Task: estimate the r2SCAN result for Zr3Ga3Al (space group C2/m).
Answer: unscreened Drude plasma energy 2.42 eV, smallest principal Drude plasma energy ħω_p 2.16 eV, energy of the lowest-lying plasmon 15.95 eV, solar absorptance at zero transmittance 47 %, VLT (10 nm film) 26 % and spectral width of the hyperbolic regime 0.00 eV

Q: What does r2SCAN give for Sc₄PtZn₃ (space group No. 123)?
A: The unscreened Drude plasma energy is 4.49 eV, the smallest principal Drude plasma energy ħω_p is 3.92 eV, the energy of the lowest-lying plasmon is 13.00 eV, the localized surface plasmon resonance quality factor −ε_1/ε_2 at 633 nm is 0.13, the solar absorptance at zero transmittance is 46 % and the VLT (10 nm film) is 35 %.

Task: estimate the r2SCAN result for Sc3NiAl3Ge2 (space group P-62m).
Answer: unscreened Drude plasma energy 3.23 eV, smallest principal Drude plasma energy ħω_p 2.66 eV, energy of the lowest-lying plasmon 16.21 eV, solar absorptance at zero transmittance 49 %, VLT (10 nm film) 22 % and spectral width of the hyperbolic regime 0.01 eV

Task: estimate the r2SCAN result for BaPtAl₂ (space group No. 166).
Answer: unscreened Drude plasma energy 4.54 eV, smallest principal Drude plasma energy ħω_p 2.42 eV, energy of the lowest-lying plasmon 11.51 eV, localized surface plasmon resonance quality factor −ε_1/ε_2 at 633 nm 0.48 and solar absorptance at zero transmittance 47 %

Q: What does r2SCAN give for WMnRh6 (space group P4/mmm)?
A: The unscreened Drude plasma energy is 5.58 eV, the smallest principal Drude plasma energy ħω_p is 5.05 eV, the energy of the lowest-lying plasmon is 9.56 eV, the localized surface plasmon resonance quality factor −ε_1/ε_2 at 633 nm is 0.02, the solar absorptance at zero transmittance is 31 % and the VLT (10 nm film) is 8 %.

Q: What does r2SCAN give for La2Au6Al3 (space group R-3c)?
A: The unscreened Drude plasma energy is 2.50 eV, the smallest principal Drude plasma energy ħω_p is 2.32 eV, the energy of the lowest-lying plasmon is 11.90 eV, the localized surface plasmon resonance quality factor −ε_1/ε_2 at 633 nm is 0.16, the solar absorptance at zero transmittance is 40 % and the VLT (10 nm film) is 28 %.

Q: What does r2SCAN give for ZnGaAl (space group No. 38)?
A: The unscreened Drude plasma energy is 10.02 eV, the smallest principal Drude plasma energy ħω_p is 8.90 eV, the energy of the lowest-lying plasmon is 14.19 eV, the localized surface plasmon resonance quality factor −ε_1/ε_2 at 633 nm is 0.92, the solar absorptance at zero transmittance is 15 % and the VLT (10 nm film) is 7 %.

Task: estimate the r2SCAN result for La₅Sn₃O (space group No. 193).
Answer: unscreened Drude plasma energy 1.72 eV, smallest principal Drude plasma energy ħω_p 1.67 eV, energy of the lowest-lying plasmon 12.44 eV, solar absorptance at zero transmittance 54 %, VLT (10 nm film) 27 % and spectral width of the hyperbolic regime 0.00 eV